Simulation summary

## beryllium gallium boride (BeGaB) [F-43m]
HISS results
volume of the unit cell (12 atoms): 121.7 Å³